At the PET-OMat-S (machine-learned potential) level, Ni₂HfAs₂ (P-3m1) shows a volume of 16.2 Å³/atom.
At the DFT-LDA level, PtAs₂O₂ (R-3m) (external pressure of 3 GPa) shows a volume of 14.7 Å³/atom.
At the SevenNet-l3i5 (machine-learned potential) level, Ca₄Nb₂O₉ (P6₃/m) shows a volume of 14.4 Å³/atom.
At the DFT-LDA level, In3AlP3Bi (R3m) shows a volume of 26.2 Å³/atom.